## tetragonal Ta<sub>3</sub>WMn<sub>2</sub> (P4/mmm)
DFT (r2SCAN) results
conventional cell volume: 90.66 Å³
number of formula units Z: 1

## triclinic IrPd<sub>2</sub>Ge<sub>4</sub> (P-1)
DFT (r2SCAN) results
conventional cell volume (7 atoms): 117.1 Å³

## trigonal VRu<sub>2</sub>TiN<sub>4</sub> (P3m1)
DFT (r2SCAN) results
unit cell volume: 77.39 Å³
number of formula units Z: 1
volume per atom: 9.674 Å³

## Pt4AgCuIn2 (P4/mmm)
DFT (PBE) results
cell volume: 132.5 Å³
number of atoms in the cell: 8